DFT results

tetragonal AgCaTeF (P4/nmm, No. 129)
functional: r2SCAN+rVV10
total spin moment per formula unit: 0.00 μB

orthorhombic lithium metasilicate (Li2SiO3) (Cmc2_1, No. 36)
functional: HSE06
total spin moment: 0.00 μB/formula unit

FeCo2Ni3 (P4mm)
functional: AM05
remark: another spin order may be lower
total magnetic moment per formula unit: 7.63 μB

corundum-type V2O3 (R-3c)
functional: PBEsol+SOC
remark: other calculations of this phase find no net moment
total magnetic moment: 2.42 μB per formula unit

orthorhombic MnCoIrSn (Pmmm, No. 47)
functional: r²SCAN
remark: doubtful: it relaxed to a cell whose proportions differ from the given one's by over 8%; another spin order may be lower
magnetic moment: 5.11 μB/formula unit

trigonal Sr2GeMnO6 (P-3m1, No. 164)
functional: r²SCAN
remark: not the ground state
net moment: 3.0 μB/formula unit

Zr7TaN8 (Fm-3m)
functional: r²SCAN
total magnetic moment per formula unit: 0.00 Bohr magnetons

orthorhombic HfTaWGe (Cmcm, No. 63)
functional: r²SCAN
magnetic moment per formula unit: 0.00 μB

tetragonal Mn2Rh4AlSb (P4/mmm, No. 123)
functional: r²SCAN
magnetic moment per formula unit: 10.03 μB

monoclinic hafnium tritelluride (HfTe3) (P2_1/m, No. 11)
functional: r2SCAN+rVV10
magnetic moment: 0.00 μB/formula unit

orthorhombic Zr3Cr2Ga6 (Pmmn, No. 59)
functional: PBEsol
total spin moment: 0.00 μB/formula unit

thallium(I) fluoride-I
functional: rev-vdW-DF2
magnetic moment: 0.00 μB/formula unit

rhombohedral Sc2TeSe (R-3m, No. 166)
functional: r²SCAN
magnetic moment: 0.00 μB per formula unit

rhombohedral Sn3SF4 (R3, No. 146)
functional: r²SCAN
magnetic moment per formula unit: 0.00 μB

tetragonal lanthanum ditelluride (LaTe2) (P4/nmm, No. 129)
functional: r2SCAN+rVV10
magnetic moment per formula unit: 0.00 μB

Ru4Co5 (I4/mmm)
functional: HSEsol
remark: another spin order may be lower
total magnetic moment: 13.11 μB/formula unit